First-principles data

According to PET-OMat-S (machine-learned potential), ZrZnCoAl (space group #216) has a formation energy of -0.39 eV/atom.

At the r2SCAN meta-GGA level, Li6AsBi (space group #187) shows an electron effective mass of 0.29 m_e.

At the r2SCAN+rVV10 with HSE06 band edges level, In_Cd in MgCd4Te5 (space group #119) (Wyck. 4e, frac. coords 0 0 0.2, defect's lowest-energy growth limit) (remark: further charges may be stable) shows a formation energy with Fermi level in mid gap of 0.03 eV.

At the r2SCAN meta-GGA level, FeTlO3 (space group R-3) (+0.75% shear strain between [1-100] and [11-20]) shows a reflectance at 589 nm of 40.28 %, a refractive index at 589 nm of 3.036, an extinction coefficient at 589 nm of 2.011, a refractive index at 193 nm of 1.362 and an extinction coefficient at 193 nm of 1.601.

At the r2SCAN+rVV10 level, La4AgTe2Se (space group #10) shows a magnetisation of 0.024 T and a spin polarisation at Fermi level of -10 %.

According to r2SCAN meta-GGA, Hf3SnO8 (space group #215) (in the Hf3GeO8 lattice) has a mean distance to the nearest neighbour of 2.037 Å and a mean distance from the Sn site to its 4 nearest neighbours of 1.962 Å.

According to r2SCAN meta-GGA, Fe2IrSi (space group #71) has a mean Bader charge (Fe) of 0.33 e, a mean Bader charge (Ir) of -1.33 e and a mean Bader charge (Si) of 0.66 e.

According to r2SCAN+rVV10 with HSE06 band edges, interstitial Cu in chalcostibite CuSbS2 (space group Pnma) has an emission width at 300 K (hole capture at charge -1) of 0.30 eV.

According to r2SCAN meta-GGA, MgZr2Ir2 (space group P4/mbm) has a resistivity times mean free path along worst axis of 16.7 ×10⁻¹⁶ Ω m².

Experiment gives unstrained Y2O3 (B-type, C2/m) a refractive index of 1.97 (at 589 nm, only one index listed). At the HSE06+BSE level, monoclinic Y2O3 (space group C2/m) (+1.5% uniaxial strain along [100]) shows a binding energy of the lowest direct exciton of 0.606 eV and a refractive index at 589 nm with excitons of 2.074.

According to r2SCAN meta-GGA, the (100) surface plane of beta-PaH3 (2 H termination above Pa3H4) has a work function of 2.88 eV.

At the r2SCAN+rVV10 level, the (310) surface plane of Cs3SbSe3 (space group #198) (remark: perhaps lowered by a distortion) shows a surface energy of 0.29 J/m2.

At the r2SCAN+SOC level, Ba2In2O5 (space group #123) (remark: The undoped crystal's own electrons and holes change the coefficient by 10 μV/K or more up to 10¹⁸ per cm³ at 600 K and up to 10¹⁹ at 900 K, and the second set's often at heavier doping and lower temperature too. Those values, of which some even have their sign reversed, hang on the gap, and on giving electrons and holes the same relaxation time. r2SCAN usually makes a gap too narrow. HSE06 gives these bands a gap of 1.45 eV) shows a undoped Seebeck coefficient (600 K) of -356 μV/K and a undoped Seebeck coefficient (900 K) of -250 μV/K.

At the r2SCAN meta-GGA level, ScPtP (space group P21/m) shows a permittivity at 633 nm (ε1) of 16 and a permittivity at 633 nm (ε2) of 18.

According to DFT-LDA, Zn2SSe (space group P-4m2) (+2.4% biaxial strain in the (001) plane, other dimensions held) has a calculated smallest direct gap of 1.442 eV.

At the r2SCAN meta-GGA level, MnNi2Rh (space group P4/mmm) shows a calculated band gap of 0.00 eV.

At the r2SCAN meta-GGA level, PdRuO4 (space group #14) shows an electron density of states mass of 2.8 m_e, an effective density of conduction states at 300 K of 1.2e+20 per cm³, a distance to the next conduction band of its spin of 0.05 eV, a hole mass of 3.2 m_e, a hole density of states mass of 5.9 m_e and an effective density of valence states at 300 K of 3.6e+20 per cm³.

At the r2SCAN+rVV10 level, Al2O3–ZrO2–SiO2–Li2O glass (61.3 mol% Al2O3, 16.8 mol% ZrO2, 15.1 mol% SiO2, 6.7 mol% Li2O) (remark: a learned potential made the glass; this method failed its lab check; its conductivities tend to be low) shows a Allen-Feldman thermal conductivity (100 K) of 0.514 W/(m K), a Allen-Feldman thermal conductivity (150 K) of 0.794 W/(m K), a Allen-Feldman thermal conductivity (200 K) of 1.01 W/(m K), a Allen-Feldman thermal conductivity (250 K) of 1.17 W/(m K), a Allen-Feldman thermal conductivity (400 K) of 1.43 W/(m K) and a Allen-Feldman thermal conductivity (500 K) of 1.52 W/(m K).

According to r2SCAN with HSE06 band edges, Mg on Sc's site in Sc2S3 (space group C2/m) (site 2d at 0 0.5 0.5) has a transition level above valence band (0/-1) of 0.02 eV and a transition level below conduction band (0/-1) of 1.90 eV.

According to r2SCAN meta-GGA, Sr2Cu2S3 (space group #12) has an elastic constant (C46) of 2.8 GPa.

According to r2SCAN meta-GGA, La3Rh2In3Ge (space group P-62m) has a states at the Fermi level of 0.45 per eV per atom.

At the MACE-MPA-0+D3(BJ) (machine-learned potential) level, InGa5Sb6 (space group #156) shows a bulk modulus of 53 GPa.

At the r2SCAN+rVV10 level, TaW3Se8 (space group #187) (+1.6% equibiaxial strain in (0001)) shows a volume of 21.7 Å³/atom.

When Co2MnGa (Fm-3m) is measured, the saturation moment per atom is 1.01 μB (cubic Heusler). At the WC level, Heusler Co2MnGa (space group Fm-3m) shows a magnetic moment of 1.02 μB/atom.